DFT results

CsBaPaS4 in I4mm was studied in r²SCAN + spin-orbit coupling, where its hole-band spin splitting equals 0.00 meV, its spin-splitting parameter α of the valence band equals 0.07 eV Å and its spin-orbit-induced spin splitting in the conduction band equals 0.00 meV.
Ca1 Rh2 Sn2 (101) in P4/nmm, No. 129 (a half layer of Ca termination above RhSn) was studied in DFT (r2SCAN), where its work function φ equals 3.53 eV.
Ac2 Mg1 Yb1 in Fm-3m, No. 225 was studied in DFT (r2SCAN), where its reflectance at a wavelength of 450 nm equals 66 %, its reflectance at a wavelength of 550 nm equals 58 %, its reflectance at a wavelength of 633 nm equals 52 % and its reflectance at a wavelength of 650 nm equals 52 %.
Within r²SCAN+rVV10 with HSE06 band edges, the Se_In defect in Ag1 In5 Se8 in P-42m, No. 111 (site 4m at 0 0.5 0.25) is found to have a trap level Et − Ev (+/0) of 0.35 eV, a trap depth Ec − Et (+/0) of 0.83 eV, a trap level Et − Ev (0/-) of 0.75 eV and a trap depth Ec − Et (0/-) of 0.43 eV.
V2 W1 in P-3m1, No. 164 was studied in hybrid DFT (HSE06), where its mean atomic volume equals 14.0 Å^3/atom.
Within r²SCAN + spin-orbit coupling, electrons in SmB3O6 in C2/c is found to have a Seebeck coefficient at 600 K and a carrier concentration of 1e+18 cm⁻³ of -768 μV K⁻¹, a Seebeck coefficient at 600 K and a carrier concentration of 1e+19 cm⁻³ of -570 μV K⁻¹, a Seebeck coefficient at 600 K and a carrier concentration of 1e+20 cm⁻³ of -372 μV K⁻¹ and a Seebeck coefficient at 600 K and a carrier concentration of 1e+21 cm⁻³ of -174 μV K⁻¹.
Within WC, Sr2MnSnO6 in I4/m (-2.4% biaxial strain in the (001) plane) is found to have a net spin moment of 0.30 Bohr magnetons per atom.
Al1 In1 Mg1 S4 in Imma, No. 74 was studied in vdW-DF3-opt2, where its mean atomic volume equals 20.4 Å^3/atom.